First-principles data

Within r²SCAN+SOC, TiTa2Si2C5 (P3m1) is found to have an E_f of -0.20 eV atom⁻¹.